Computed values

* NiTi$_{2}$(PO$_{4}$)$_{3}$ (R-3c): r²SCAN+U conventional cell volume (hexagonal axes, 108 atoms) 1305 Å³
* Na$_{2}$CdS$_{2}$ (P4$_{2}$/nmc): r2SCAN meta-GGA unit-cell volume (Z = 2) 238.7 Å³
* Zn2BeI6 (C222): r²SCAN+rVV10 unit cell volume 626.9 Å³, number of formula units Z 2
* LiGaCl$_{4}$ (I-4): WC volume of the unit cell 321.7 Å³, number of formula units Z 2, volume per atom 26.81 Å³
* MgSiN$_{2}$ (P3m1): r2SCAN meta-GGA cell volume (Z = 1) 43.25 Å³
* AgCd$_{2}$TlSe$_{4}$ (I-42m): PET-OMAD-S (machine-learned potential) unit-cell volume (16 atoms) 452.1 Å³
* BaCaYNbO6 (F-43m): MACE-MPA-0 (machine-learned potential) volume of the conventional unit cell 607.6 Å³, number of atoms in the cell 40
* C (Fd-3m): r²SCAN+rVV10 unit cell volume 45.04 Å³, number of atoms in the cell 8
* CoPt$_{2}$Ni (Pmm2): DFT (PBEsol) unit-cell volume 51.90 Å³, number of atoms in the cell 4
* MgAgGaS3 (Cm): HSE06 hybrid DFT unit cell volume (12 atoms) 265.7 Å³
* Nb$_{2}$V$_{2}$Cr$_{6}$CoNi (P2/m): DFT (PBEsol) unit cell volume 150.3 Å³, number of atoms in the cell 12, volume per atom 12.52 Å³
* MgP$_{2}$O$_{6}$ (P-31m): rSCAN unit-cell volume 76.92 Å³, number of formula units Z 1, volume per atom 8.547 Å³